DFT results

With GGA-PBEsol, we obtain for trigonal As1 Ga2 In2 N3 (#156) a cell volume V of 128.0 Å³, a number of atoms in the cell of 8 and a volume per atom of 15.99 Å³.

Calculations on Ge5C (Fmmm) with GFN1-xTB (tight binding) yield a unit cell volume (48 atoms) of 1015 Å³.